Computed values

## fluorite-type barium chloride
r2SCAN meta-GGA results
unit cell volume: 394.4 Å³
number of atoms in the cell: 12
volume per atom: 32.87 Å³

## Al5As2Sb3 (I-4m2)
MS0 results
conventional cell volume: 539.7 Å³
number of formula units Z: 2

## Ni3Cu (Cmmm)
MACE-MPA-0 (machine-learned potential) results
unit cell volume: 89.52 Å³
number of formula units Z: 2
volume per atom: 11.19 Å³

## Mg5Si (magnesium silicide) (P-62m)
revTPSS results
unit cell volume: 124.2 Å³
number of formula units Z: 1